Calculations on ordered K0.5Na0.5CuBr2 in I222 with DFT-PBEsol yield a volume of 28.0 Å³ per atom.